Q: What does r2SCAN give for Pt₅Cu₂ [C2/c, #15]?
A: The conventional cell volume (Z = 4) is 402.6 Å³.

Q: What does vdW-DF-cx give for As₂Se₃ [R-3m, #166]?
A: The unit-cell volume (hexagonal axes, Z = 3) is 338.1 Å³.

Q: What does MACE-MPA-0 (machine-learned potential) give for Mg4TeSSe2 [Pm]?
A: The cell volume (8 atoms) is 223.1 Å³.

Q: What does r2SCAN give for Ag₈Cu₈Al₁₅TcS₃₂ [P-4, #81]?
A: The unit cell volume is 1261 Å³ and the number of atoms in the cell is 64.